Simulation summary

formula, space group, method, remark, result
WMoS2Te2, P-6m2, optB88-vdW, -, unit cell volume 134.4 Å³; number of formula units Z 1
LaAsSe3, Pna2_1, DFT-r2SCAN, -, unit cell volume 539.8 Å³; number of atoms in the cell 20; volume per atom 26.99 Å³
MoReSe4, Cm, rev-vdW-DF2, -, volume of the unit cell (12 atoms) 243.9 Å³
Ta3Ag, Cmmm, EAM (force field), doubtful: it relaxed to a cell whose proportions differ from the given one's by over 8%, unit cell volume (Z = 2) 145.9 Å³
AgAu2SnTe4, I-42m, r2SCAN+rVV10, -, unit-cell volume (Z = 2) 504.2 Å³
Ni9Au2O13, Cm, DFT-r2SCAN, -, conventional cell volume 1567 Å³; number of formula units Z 6
Pd4Au3Ga2, C2/m, DFT-r2SCAN, -, cell volume V 284.9 Å³; number of atoms in the cell 18; volume per atom 15.83 Å³
BaVO3, Pm-3m, PBE+U, doubtful, cell volume 63.16 Å³; number of formula units Z 1; volume per atom 12.63 Å³
GaOF, P-3, r2SCAN+rVV10, -, unit-cell volume (Z = 6) 194.4 Å³
Cs2CuAlI6, Fm-3m, DFT-r2SCAN, -, unit cell volume (Z = 4) 1495 Å³; volume per atom 37.37 Å³
Mo2Rh, Fm-3m, MACE-MPA-0 (machine-learned potential), -, cell volume (12 atoms) 210.0 Å³
LaCu2Ga3, P6/mmm, MACE-MPA-0 (machine-learned potential), -, cell volume V (6 atoms) 106.4 Å³
Ge3C, P3m1, PW91, -, cell volume V (8 atoms) 154.9 Å³; volume per atom 19.36 Å³
InGaAl2N4, P-42m, DFT-PBEsol, -, unit cell volume 95.78 Å³; number of formula units Z 1
NiPtTeO6, P42nm, r2SCAN+U, -, unit cell volume 194.9 Å³; number of formula units Z 2
Sr3CaRh, C2/m, DFT-r2SCAN, -, volume of the unit cell (Z = 4) 801.2 Å³; volume per atom 40.06 Å³
Ba3SrZn2S6, Cm, PET-OMat-S (machine-learned potential), -, cell volume V 663.5 Å³; number of atoms in the cell 24; volume per atom 27.65 Å³
GaAl3N3P, Amm2, DFT-PBEsol, -, unit cell volume 204.0 Å³; number of formula units Z 2; volume per atom 12.75 Å³
CoNi2B2, C2/m, DFT-r2SCAN, -, cell volume V (20 atoms) 165.6 Å³; volume per atom 8.280 Å³
C10H10F6N2PPd, P-1, r2SCAN+rVV10, -, cell volume 591.0 Å³; number of atoms in the cell 60
Tl3Sn2TaSe6, C2/m, r2SCAN+rVV10, -, unit-cell volume 653.0 Å³; number of formula units Z 2
Li2NbVS4, P-6m2, DFT-r2SCAN, -, volume of the conventional unit cell (8 atoms) 123.6 Å³
Ta2O5 (tantalum pentoxide), Cmmm, DFT-PBE, -, unit cell volume 193.6 Å³; number of atoms in the cell 14
Zn2AlPN4, I-4, optB86b-vdW+U, -, unit cell volume 164.5 Å³; number of formula units Z 2
Cr2Ti3Nb2O13, P2/m, r2SCAN+U, -, volume of the unit cell (20 atoms) 237.4 Å³; volume per atom 11.87 Å³
ellisite (Tl3AsS3), -, DFT-PBEsol, -, "cell volume V (hexagonal axes, 21 atoms) 538.4 Å³"
CuScAsCl, R3m, PBE+D3(BJ), -, "cell volume V (hexagonal axes, 12 atoms) 265.6 Å³"
Sr2TeSe, P4/mmm, DFT-PBEsol, -, cell volume V (4 atoms) 118.7 Å³; volume per atom 29.67 Å³
Li3Sb (lithium antimonide), Fm-3m, DFT-PBEsol, -, unit-cell volume 273.7 Å³; number of formula units Z 4; volume per atom 17.10 Å³
In2Al3N5, R-3m, DFT-r2SCAN, -, cell volume V (hexagonal axes) 299.7 Å³; number of atoms in the cell 30
CrCo3Rh5, Imm2, MACE-MPA-0 (machine-learned potential), -, cell volume (18 atoms) 234.1 Å³; volume per atom 13.01 Å³
CaCd2P2, P-3m1, DFT-PBEsol, -, unit-cell volume (5 atoms) 108.5 Å³